## Zr2FeAs [P21/m]
r²SCAN results
average Zr Bader charge: 1.39 e
average Fe Bader charge: -1.20 e
average As Bader charge: -1.58 e

## orthorhombic CsRbGa2As2O7 [Imm2]
r²SCAN results
average Cs Bader charge: 0.89 e
average Rb Bader charge: 0.89 e
average Ga Bader charge: 1.94 e
average As Bader charge: 1.72 e
average O Bader charge: -1.30 e

## Rh3Ir7 [C2/m]
r²SCAN results
average Rh Bader charge: 0.13 e
average Ir Bader charge: -0.06 e

## orthorhombic Ni5Pt6As [Immm]
r²SCAN results
average Ni Bader charge: 0.44 e
average Pt Bader charge: -0.42 e
average As Bader charge: 0.36 e

## tetragonal YCu4Si3 [P4/mmm]
r²SCAN results
average Y Bader charge: 1.70 e
average Cu Bader charge: -0.19 e
average Si Bader charge: -0.31 e

## trigonal VMnRu [P3m1]
r²SCAN results
average V Bader charge: 0.98 e
average Mn Bader charge: 0.20 e
average Ru Bader charge: -1.17 e

## cubic ZrFe4In [F-43m]
r²SCAN results
average Zr Bader charge: 1.40 e
average Fe Bader charge: -0.34 e
average In Bader charge: -0.02 e

## orthorhombic SrAg2Te2 [Pnma]
r2SCAN+rVV10 results
average Ag Bader charge: 0.07 e
average Sr Bader charge: 1.51 e
average Te Bader charge: -0.82 e

## orthorhombic BaMnO2Se [Cmcm]
r²SCAN results
average Ba Bader charge: 1.56 e
average Mn Bader charge: 1.71 e
average O Bader charge: -1.17 e
average Se Bader charge: -0.93 e

## monoclinic TcSO6F [P2_1/c]
r2SCAN+rVV10 results
average Tc Bader charge: 2.62 e
average S Bader charge: 4.12 e
average O Bader charge: -1.00 e
average F Bader charge: -0.72 e

## triclinic C7H10FO7PS [P-1]
r2SCAN+rVV10 results
average C Bader charge: -0.05 e
average H Bader charge: 0.39 e
average P Bader charge: 3.65 e
average O Bader charge: -1.41 e
average S Bader charge: 3.36 e
average F Bader charge: -0.69 e

## monoclinic C5H8O5Zn [P2_1/c]
r2SCAN+rVV10 results
average Zn Bader charge: 1.42 e
average H Bader charge: 0.18 e
average C Bader charge: 0.68 e
average O Bader charge: -1.26 e